At the r²SCAN level, GaInBa3Si2 (Imm2) shows an Im ε_inter at ħω = 0.5 eV of 7.0, an Im ε_inter at ħω = 0.75 eV of 7.1, an Im ε_inter at ħω = 1 eV of 12, an Im ε_inter at ħω = 1.25 eV of 12, an Im ε_inter at ħω = 1.5 eV of 11 and an Im ε_inter at ħω = 2 eV of 14. At the r²SCAN level, RhBa3C4 (C2/m) shows an Im ε_inter at ħω = 3 eV of 4.7 and an Im ε_inter at ħω = 5 eV of 4.5.